According to r²SCAN, SrLaRhO4 (I4mm) has a mean net atomic charge of Sr from Bader analysis of 1.59 e, a mean net atomic charge of La from Bader analysis of 2.11 e, a mean net atomic charge of Rh from Bader analysis of 1.33 e and a mean net atomic charge of O from Bader analysis of -1.26 e.
At the r2SCAN+rVV10 level, NaReH2Cl8 (#2) shows a mean net atomic charge of Na from Bader analysis of 0.88 e, a mean net atomic charge of Re from Bader analysis of 2.00 e, a mean net atomic charge of H from Bader analysis of 0.36 e and a mean net atomic charge of Cl from Bader analysis of -0.45 e.
According to r2SCAN+rVV10, C3H16Cd2N2O14S3 (#2) has a mean net atomic charge of N from Bader analysis of -1.13 e, a mean net atomic charge of H from Bader analysis of 0.37 e, a mean net atomic charge of Cd from Bader analysis of 1.47 e, a mean net atomic charge of C from Bader analysis of 0.20 e, a mean net atomic charge of S from Bader analysis of 4.06 e and a mean net atomic charge of O from Bader analysis of -1.39 e.
According to r²SCAN, ordered CaPtIn0.5Ga1.5 (#8) has a mean net atomic charge of Ca from Bader analysis of 1.39 e, a mean net atomic charge of Pt from Bader analysis of -1.58 e, a mean net atomic charge of In from Bader analysis of 0.11 e and a mean net atomic charge of Ga from Bader analysis of 0.08 e.